compound & symmetry & system & functional & remark & result \\
\hline
ordered Mo0.75W0.25 & No. 223 & with the lattice vectors of Ta3W & BLYP & - & calculated E_g 0.00 eV \\
Mg4TiTa3N8 & No. 166 & - & DFT-r2SCAN & - & plasma frequency ω_p 4.85 eV; square root of the mean-square Fermi velocity 6.08 ×10⁵ m/s; electrical resistivity times electron MFP 13.2 ×10⁻¹⁶ Ω m²; smallest intraband plasma frequency 2.81 eV; largest principal plasma frequency 5.60 eV; ρλ product along the best axis 10.0 ×10⁻¹⁶ Ω m² \\
KLuFeCl6 & No. 149 & - & SevenNet-l3i5 (machine-learned potential) & - & bulk elastic modulus 19 GPa \\
IrPTe & Pbca & P vacancy, in the growth that favours it most & r2SCAN with HSE06 band edges & further charges may be stable & formation energy E_f of the defect with charge +1 for a Fermi level at the top of the valence band 0.93 eV; formation energy E_f of the defect with charge 0 for a Fermi level at the top of the valence band 1.89 eV; formation energy E_f of the defect with charge -3 for a Fermi level at the top of the valence band 6.70 eV \\
Ba4Mn4MoO3(PO4)(P2O7)3 & No. 1 & - & r2SCAN+U & - & theoretical density 4.27 g/cm3; decomposition energy ΔE_d (compound minus competing phases) 33 meV atom⁻¹ \\
ScZr2Rh2PtIn3 & No. 38 & - & DFT (LDA) & - & bulk elastic modulus 150 GPa \\
Ba4Sm2Cu2O9 & No. 118 & - & DFT-r2SCAN & - & T_MF (4f moments excluded) 434 K; Weiss temperature neglecting the 4f magnetic moments -344 K; bandwidth of the spin-wave dispersion 371 meV; highest magnon speed 200 km s⁻¹ \\
CsNaZnTe2 & C2/c & - & r2SCAN with spin–orbit coupling & - & spin-orbit-induced spin splitting in the valence band 0.00 meV; valence-band linear Rashba/Dresselhaus spin-splitting coefficient 0.00 eV Å; conduction-electron spin splitting 0.00 meV; k-linear conduction-band spin-splitting coefficient 0.00 eV Å \\
RbSc2Cl6 & No. 12 & - & r2SCAN+rVV10 shifted to the HSE06 gap & - & calculated absorption onset energy minus bandgap 0.07 eV; E_onset (direct absorption, α = 10/μm) 1.97 eV; ideal solar cell efficiency for a 0.5 μm thick absorber with direct absorption only 20.7 % \\
Mg2Zn3Si & No. 166 & - & DFT-r2SCAN & - & calculated E_g 0.00 eV \\
Zr4CO3 & No. 221 & - & MACE-MPA-0 (machine-learned potential) & - & VRH shear modulus G 82.21 GPa; E_VRH 222.2 GPa; frequency of the highest optical mode at Γ in the computed cell 381.5 cm^-1; ν_VRH 0.351; aggregate compressional wave velocity V_P 7.128 km s⁻¹; aggregate shear-wave velocity V_S 3.413 km s⁻¹ \\
In2Bi2Te5 & No. 164 & - & r2SCAN+D3(BJ) & - & volume per atom 32.5 Å3/atom \\